| Crystal | Space group | System | Theory | Remark | Enthalpy of formation [eV atom⁻¹] | lab value |
|---|---|---|---|---|---|---|
| ScSb3S6 | Cmc21 | - | r²SCAN | - | -0.77 | - |
| Ba11Sb4Te5 | Cc | - | r2SCAN+rVV10 | - | -1.66 | - |
| Co6CrV | P-6m2 | - | PET-OMat-S (machine-learned potential) | - | -0.09 | - |
| Pd3K3P2 | R-3m | - | r²SCAN | - | -0.51 | - |
| Ba6Al4B14O33 | P-1 | - | PBEsol | - | -2.81 | - |
| Al5Ag2Ta | Pmma | - | r²SCAN | - | -0.12 | - |
| GaZn2Ba | R-3m | - | r²SCAN | - | -0.28 | - |
| Be4Si2O7(OH)2 | Cmc21 | - | revTPSS | - | -2.46 | - |
| LaPO | Cmcm | - | r²SCAN | - | -2.54 | - |
| Ru5NiY6 | Cmmm | - | r²SCAN | - | -0.31 | - |
| Ti10Ge7 | P-31m | - | r²SCAN | - | -0.74 | - |
| orthorhombic WSnO4 | - | - | r²SCAN | - | -2.02 | WSnO4 (phase not stated): formation enthalpy = -1163 kJ/mol (298 K) |
| defect chalcopyrite Ga2CdS4 | I-4 | - | r2SCAN+rVV10 | - | -0.84 | - |
| Sn3S3Se2Te | Cm | freestanding sheet, 1-layer slab | LDA | doubtful: it includes the strain energy of another functional's geometry | -0.27 | - |
| SrRhGa4 | Pmma | - | r²SCAN | - | -0.56 | - |
| BaAuZnSn2 | I-4m2 | - | r²SCAN | - | -0.53 | - |